Calculated properties

C2/m Ni3Sn4(20-1) on P21/m MoTe2(001) / r2SCAN+rVV10 / interface separation energy 0.75 J m⁻² / shortest nearest-neighbor distance across the interface 2.54 Å / contact potential difference Φ(film) − Φ(substrate) -0.31 eV
Pnma LaGaO3(100) on Pnnm CaBr2(010) / r2SCAN+rVV10 / interface separation energy 0.857 J m⁻² / shortest nearest-neighbor distance across the interface 2.24 Å / interface dipole barrier -1.33 eV
P-3m1 Ag2F(01-11) on P63/mmc Ti3SiC2(0001) / r2SCAN+rVV10 / interface separation energy 4.03 J m⁻² / shortest nearest-neighbor distance across the interface 2.09 Å / contact potential difference Φ(film) − Φ(substrate) -0.14 eV
P63/m Ti3Se4(10-10) on Pa-3 CuS2(110) / r2SCAN+rVV10 / interface separation energy 1.88 J m⁻² / shortest nearest-neighbor distance across the interface 2.28 Å / contact potential difference Φ(film) − Φ(substrate) -1.81 eV
film of rhodium(111) on AgScSe2(10-12) / r2SCAN+rVV10 (remark: this method failed a lab check: work of separation) / interface separation energy 2.06 J m⁻²
film of magnesium fluoride (110) on strontium titanate (100) / r2SCAN+rVV10 / interface separation energy 0.827 J m⁻² / shortest nearest-neighbor distance across the interface 1.99 Å / interface dipole barrier 0.769 eV
lead(001)/nickel monosilicide (210) (MnP type) interface / r2SCAN+rVV10 / work of interfacial separation per unit area 1.51 J m⁻² / W_adh (upper limit 2 × metal surface energy) 0.93 J m⁻² / wetting angle 0 ° / equilibrium interface separation deq 1.88 Å
film of Ba2ZnBi2(010) on 4H silicon carbide (11-20) / r2SCAN+rVV10 / interface separation energy 1.14 J m⁻² / shortest nearest-neighbor distance across the interface 2.77 Å / interface dipole barrier -1.98 eV
film of SrNb6O16(010) on Bi2Se3O10(100) / r2SCAN+rVV10 / interface separation energy 0.867 J m⁻² / shortest nearest-neighbor distance across the interface 1.66 Å / interface dipole barrier -0.604 eV
film of Y6WO12(10-11) on SrAu2O4(110) / r2SCAN+rVV10 / interface separation energy 2.69 J m⁻² / shortest nearest-neighbor distance across the interface 2.01 Å / interface dipole barrier -3.00 eV
film of InGaP2(100) [zincblende (110)] on gadolinium indate (11-20) / r2SCAN+rVV10 / interface separation energy 1.05 J m⁻² / shortest nearest-neighbor distance across the interface 1.90 Å / interface dipole barrier 0.87 eV
Fm-3m NdTe(100) on Pm-3m TmMg(111) / r2SCAN+rVV10 / interface separation energy 1.35 J m⁻² / shortest nearest-neighbor distance across the interface 2.94 Å / contact potential difference Φ(film) − Φ(substrate) 0.17 eV